Within r2SCAN meta-GGA, LaYAu2Ga2 in #164 is found to have an EFG tensor eigenvalue V_zz for Ga of 10.2 ×10²¹ V/m², a Ga-site field-gradient asymmetry parameter of 0.00, a Ga quadrupolar coupling constant C_Q (absolute value) of 42.0 MHz and a highest Ga NQR frequency of 21.0 MHz.

Within r2SCAN meta-GGA, EuRh2P2 in #139 is found to have an EFG tensor eigenvalue V_zz for Eu of -3.49 ×10²¹ V/m², a Eu-site field-gradient asymmetry parameter of 0.00, a Eu quadrupolar coupling constant C_Q (absolute value) of 76.3 MHz, a highest Eu NQR frequency of 22.9 MHz, an EFG tensor eigenvalue V_zz for Rh of -1.35 ×10²¹ V/m² and a Rh-site field-gradient asymmetry parameter of 0.00.

Ca4PS2 in #63 was studied in r2SCAN+rVV10, where its EFG tensor eigenvalue V_zz for P equals 3.80 ×10²¹ V/m², its P-site field-gradient asymmetry parameter equals 0.98, its EFG tensor eigenvalue V_zz for S equals -0.41 ×10²¹ V/m², its S-site field-gradient asymmetry parameter equals 0.47, its S quadrupolar coupling constant C_Q (absolute value) equals 0.680 MHz and its highest S NQR frequency equals 0.352 MHz.

Au7GaSn2Sb2 in #139 was studied in r2SCAN meta-GGA, where its EFG tensor eigenvalue V_zz for Sb equals -7.37 ×10²¹ V/m², its Sb-site field-gradient asymmetry parameter equals 0.00, its Sb quadrupolar coupling constant C_Q (absolute value) equals 96.8 MHz and its highest Sb NQR frequency equals 29.0 MHz.

Within r2SCAN+U+rVV10, PbV(OH)2F3 in #2 is found to have an EFG tensor eigenvalue V_zz for Pb of -13.3 ×10²¹ V/m², a Pb-site field-gradient asymmetry parameter of 0.80, an EFG tensor eigenvalue V_zz for V of -7.93 ×10²¹ V/m², a V-site field-gradient asymmetry parameter of 0.08, a V quadrupolar coupling constant C_Q (absolute value) of 9.97 MHz and a highest V NQR frequency of 2.13 MHz.

Within r2SCAN meta-GGA, Nb3AuC2 in #194 is found to have an EFG tensor eigenvalue V_zz for C of 0.47 ×10²¹ V/m² and a C-site field-gradient asymmetry parameter of 0.00.

TaRhGa2 in #123 was studied in r2SCAN meta-GGA, where its EFG tensor eigenvalue V_zz for Ta equals 18.4 ×10²¹ V/m², its Ta-site field-gradient asymmetry parameter equals 0.00, its Ta quadrupolar coupling constant C_Q (absolute value) equals 1412 MHz, its highest Ta NQR frequency equals 303 MHz, its EFG tensor eigenvalue V_zz for Rh equals 5.28 ×10²¹ V/m² and its Rh-site field-gradient asymmetry parameter equals 0.00.

Cs3CaCu2F9 in C2 was studied in r2SCAN+U, where its EFG tensor eigenvalue V_zz for Ca equals 0.32 ×10²¹ V/m², its Ca-site field-gradient asymmetry parameter equals 0.09, its Ca quadrupolar coupling constant C_Q (absolute value) equals 0.318 MHz, its highest Ca NQR frequency equals 0.068 MHz, its EFG tensor eigenvalue V_zz for Cu equals -21.9 ×10²¹ V/m² and its Cu-site field-gradient asymmetry parameter equals 0.49.

Ra3ZnNb2O9 in P-3m1 was studied in r2SCAN meta-GGA, where its EFG tensor eigenvalue V_zz for Zn equals -0.39 ×10²¹ V/m², its Zn-site field-gradient asymmetry parameter equals 0.00, its Zn quadrupolar coupling constant C_Q (absolute value) equals 1.15 MHz, its highest Zn NQR frequency equals 0.346 MHz, its EFG tensor eigenvalue V_zz for Nb equals 0.86 ×10²¹ V/m² and its Nb-site field-gradient asymmetry parameter equals 0.00.

Within r2SCAN meta-GGA, CaGaGe in #194 is found to have an EFG tensor eigenvalue V_zz for Ga of 3.89 ×10²¹ V/m², a Ga-site field-gradient asymmetry parameter of 0.00, a Ga quadrupolar coupling constant C_Q (absolute value) of 16.1 MHz, a highest Ga NQR frequency of 8.05 MHz, an EFG tensor eigenvalue V_zz for Ge of -3.28 ×10²¹ V/m² and a Ge-site field-gradient asymmetry parameter of 0.00.

scheelite-type NaLaW2O8 in #82 was studied in r2SCAN meta-GGA, where its EFG tensor eigenvalue V_zz for Na equals -0.32 ×10²¹ V/m², its Na-site field-gradient asymmetry parameter equals 0.00, its Na quadrupolar coupling constant C_Q (absolute value) equals 0.803 MHz, its highest Na NQR frequency equals 0.401 MHz, its EFG tensor eigenvalue V_zz for La equals -7.58 ×10²¹ V/m² and its La-site field-gradient asymmetry parameter equals 0.00.

Sc6O5N in #12 was studied in r2SCAN meta-GGA, where its EFG tensor eigenvalue V_zz for N equals 0.06 ×10²¹ V/m², its N-site field-gradient asymmetry parameter equals 0.27, its N quadrupolar coupling constant C_Q (absolute value) equals 0.030 MHz and its highest N NQR frequency equals 0.024 MHz.